DFT results

crystal	space group	theory	remark	result
orthorhombic hafnium zirconium molybdenum nitride HfZrMoN<sub>3</sub>	Imm2, orthorhombic	PBEsol	-	volume of the unit cell 138.2 Å³; number of formula units Z 2
Mn2TiSe6	P-3m1	r²SCAN+rVV10	-	conventional cell volume (Z = 1) 192.5 Å³
Zr5Pt	Cmmm	r2SCAN	-	unit cell volume (12 atoms) 255.6 Å³; volume per atom 21.30 Å³
orthorhombic manganese carbide Mn<sub>2</sub>C	Pnnm, orthorhombic	r²SCAN+rVV10	-	unit-cell volume (6 atoms) 62.58 Å³
tetragonal Cs<sub>2</sub>ScAlF<sub>4</sub>Cl<sub>4</sub>	I4/mmm, tetragonal	PBEsol	-	conventional cell volume (Z = 2) 525.9 Å³
triclinic nickel rhodium oxide Ni<sub>2</sub>Rh<sub>2</sub>O<sub>5</sub>	P1, triclinic	r²SCAN+U	-	volume of the unit cell (Z = 6) 541.1 Å³
orthorhombic cesium lead bromide CsPbBr<sub>3</sub>	Cmcm, orthorhombic	r²SCAN+rVV10	-	conventional cell volume (Z = 4) 744.8 Å³; volume per atom 37.24 Å³
vacancy-ordered double perovskite Rb<sub>2</sub>SnBr<sub>6</sub>	Fm-3m, cubic	PET-OMAD-S (machine-learned potential)	-	volume of the unit cell (Z = 4) 1200 Å³; volume per atom 33.34 Å³
rhombohedral Cu-Al compound CuAl	R-3m, rhombohedral	PBE	-	volume of the unit cell (hexagonal axes) 82.90 Å³; number of formula units Z 3
Cd2HgSe3	Cm	PET-OMAD-S (machine-learned potential)	-	volume of the unit cell 340.4 Å³; number of atoms in the cell 12
Zn2SeTe	P3m1	PBE	-	conventional cell volume 106.2 Å³; number of formula units Z 1
orthorhombic Hg<sub>5</sub>Se<sub>3</sub>Te<sub>2</sub>	Imm2, orthorhombic	PET-OMAD-S+D3(BJ) (machine-learned potential)	-	unit cell volume 598.0 Å³; number of formula units Z 2
orthorhombic Ti-Cu compound TiCu<sub>5</sub>	Cmmm, orthorhombic	EAM (force field)	doubtful: it relaxed to a cell whose proportions differ from the given one's by over 8%	cell volume V 156.8 Å³; number of atoms in the cell 12
monoclinic BiSbSe<sub>2</sub>Te	C2/m, monoclinic	PBE+D3(BJ)	-	conventional cell volume (Z = 4) 579.2 Å³; volume per atom 28.96 Å³
cubic lithium copper silicide LiCu<sub>2</sub>Si	Fm-3m, cubic	PBEsol	-	unit cell volume 183.9 Å³; number of formula units Z 4
monoclinic aluminum gallium antimonide Al<sub>2</sub>GaSb<sub>3</sub>	Cc, monoclinic	r2SCAN	-	conventional cell volume 703.7 Å³; number of atoms in the cell 24; volume per atom 29.32 Å³